First-principles data

Crystal & Symmetry & Functional & Absolute energy difference between the majority- and minority-spin VBMs [eV] & Magnitude of the conduction-band-edge exchange splitting [eV] & Quasiparticle residue at the top of the valence band & CBM quasiparticle weight Z \\
\hline
CrF₆Mg & R-3 & GW (G0W0@r2SCAN) & 2.39 & 1.36 & 0.70 & 0.69 \\